Computed values

AgAlSe4Zn2 (space group #121), n-type carriers
functional: HSE06+SOC
Seebeck coefficient S at T = 900 K and doping concentration 1e+18 cm⁻³: -398 uV/K
Seebeck coefficient S at T = 900 K and doping concentration 1e+19 cm⁻³: -209 uV/K
Seebeck coefficient S at T = 900 K and doping concentration 1e+20 cm⁻³: -72 uV/K